Simulation summary

* Cu1 K1 O2 [Cmcm], temperature: 300, mass of: K, mass: 23.0: Boltzmann equation in r2SCAN+U, with K's mass set to 23 share of the lattice thermal conductivity that is tunnelling between modes at 300 K by the Boltzmann equation in r2SCAN+U, with one element's mass changed 4.34 %, share of the heat-carrying phonons' scattering that is by four-phonon collisions at 300 K by the Boltzmann equation in r2SCAN+U, with one element's mass changed 16.7 %, free path beyond which half of the heat is carried at 300 K by the Boltzmann equation in r2SCAN+U, with one element's mass changed 10.7 nm, lattice thermal conductivity along a at 300 K by the Boltzmann equation in r2SCAN+U, with one element's mass changed 2.26 W/(m K), lattice thermal conductivity along b at 300 K by the Boltzmann equation in r2SCAN+U, with one element's mass changed 3.55 W/(m K), lattice thermal conductivity along c at 300 K by the Boltzmann equation in r2SCAN+U, with one element's mass changed 15.14 W/(m K)